Simulation summary

Na5Nd4Ge4O16F [I-4]; r²SCAN; refractive indices for light polarised (across c): 1.776; refractive indices for light polarised (along c): 1.803
orthorhombic Zn4CdTe4Se [Imm2, no. 44]; r²SCAN; refractive indices for light polarised (along a): 2.752; refractive indices for light polarised (along b): 2.740; refractive indices for light polarised (along c): 2.756
trigonal Pb2BO3Br [P321, no. 150]; r²SCAN; refractive indices for light polarised (across c): 2.001; refractive indices for light polarised (along c): 1.995
triclinic Al2ZnSe3S [P1, no. 1]; r²SCAN; refractive indices for light polarised (at θ = 74° from z and φ = −132° from x): 2.318; refractive indices for light polarised (at θ = 29° from z and φ = −11° from x): 2.327; refractive indices for light polarised (at θ = 66° from z and φ = 131° from x): 2.332
orthorhombic LaP3O9 (lanthanum metaphosphate) [C2221, no. 20]; r²SCAN; refractive indices for light polarised (along a): 1.651; refractive indices for light polarised (along b): 1.639; refractive indices for light polarised (along c): 1.597 [experiment: LaP3O9 (amorphous): refractive index 1.6 (at 546.06 nm, melt-quenched glass)]
Bi2O3 [P63mc]; r²SCAN; refractive indices for light polarised (across c): 2.671; refractive indices for light polarised (along c): 2.650 [experiment: Bi2O3 (P21/c): refractive index 2.48 (at 580 nm); Bi2O3 (cubic): refractive index 2.42 (at 589 nm)]
orthorhombic N2H9InP2O8 [Fdd2, no. 43]; r²SCAN; refractive indices for light polarised (along a): 1.634; refractive indices for light polarised (along b): 1.620; refractive indices for light polarised (along c): 1.616
trigonal Mo2WSe4S2 [P3m1, no. 156]; r²SCAN and r²SCAN+rVV10; refractive indices for light polarised (across c): 3.828; refractive indices for light polarised (along c): 2.331